crystal & space group & case & method & remark & result \\
\hline
rhombohedral Ag$_{6}$Au$_{7}$ & R$\bar{3}$m, No. 166 & - & r2SCAN meta-GGA & - & net magnetization 0.00 μB/atom \\
monoclinic In$_{5}$TiZr$_{6}$ & P2/m, No. 10 & - & r2SCAN meta-GGA & - & modulus of elasticity in shear 44.5 GPa; tensile modulus 116 GPa; Poisson ratio (ν) 0.31; ρ$_{calc}$ 7.42 g cm⁻³; inverse volume compressibility 100 GPa; universal elastic anisotropy (A$_{U}$) 1.4 \\
hexagonal BiSc$_{2}$Se & P6$_{3}$/mmc, No. 194 & - & r2SCAN meta-GGA & - & K$_{0}$ 73 GPa \\
trigonal C$_{5}$MoSi$_{2}$W$_{2}$ & P3m1, No. 156 & - & rSCAN & - & N(E) within ~0.2 eV of E$_{F}$ 0.384 states/eV per atom \\
B2 RhAl & Pm-3m & - & r²SCAN+SOC & The undoped crystal's own electrons and holes change the coefficient by 10 μV/K or more up to 10²¹ per cm³ at 300 K, up to 10²¹ at 600 K and up to 10²¹ at 900 K, and the second set's often at heavier doping and lower temperature too. Those values, of which some even have their sign reversed, hang on the overlap, and on giving electrons and holes the same relaxation time. HSE06 gives these bands no gap & σ/τ at zero doping and T = 300 K 500 ×10¹⁸ per Ω m s; σ/τ at zero doping and T = 600 K 500 ×10¹⁸ per Ω m s; σ/τ at zero doping and T = 900 K 500 ×10¹⁸ per Ω m s \\
Hf4SnS5Se5 & P3m1 & - & r²SCAN+D3(BJ) & - & formation energy per atom -1.48 eV per atom \\
rhombohedral KLi2CeI6 & R3 & - & r²SCAN+U & - & normalized first moment of the occupied I 5p projected density of states about the VBM -1.45 eV \\
trigonal Na$_{2}$O$_{6}$PtTe & P$\bar{3}$1c, No. 163 & at T = 600 K & r2SCAN meta-GGA & - & Λ$_{median}$ of heat-carrying phonons 14 nm; median group speed of heat-conducting phonon modes 2.8 km s⁻¹; median τ of heat-carrying phonons 4.4 ps \\
tetragonal Li$_{2}$O$_{15}$P$_{2}$U$_{3}$ & I4$_{1}$/amd, No. 141 & - & r2SCAN meta-GGA & - & B/G 2.97; longitudinal wave speed c$_{L}$ 4.51 km s⁻¹; transverse elastic wave velocity v$_{t}$ 2.17 km s⁻¹; Debye sound velocity v$_{D}$ 2.44 km s⁻¹; Debye temperature T$_{D}$ 297 K; κ$_{min}$ 0.82 W m⁻¹ K⁻¹ \\
tetragonal HfSnZr & P4/nmm, No. 129 & (100) facet, 10.2-Å-thick slab & DFT (PBEsol) & - & N(E) within ~0.2 eV of E$_{F}$ 1.191 states/eV per atom \\
orthorhombic Mg$_{3}$N$_{4}$W & Pmn2$_{1}$, No. 31 & - & an optimally tuned hybrid (PBE-based) & - & SR exact-exchange weight from optimal tuning 20.5 %; spread of the WF selected for tuning 1.62 Å² \\
cubic BaCl2 & Fm-3m & electrons & HSE06+SOC & - & Seebeck coefficient at 600 K and a carrier concentration of 1e+18 cm⁻³ -673 μV/K; Seebeck coefficient at 600 K and a carrier concentration of 1e+19 cm⁻³ -475 μV/K; Seebeck coefficient at 600 K and a carrier concentration of 1e+20 cm⁻³ -282 μV/K; Seebeck coefficient at 600 K and a carrier concentration of 1e+21 cm⁻³ -116 μV/K \\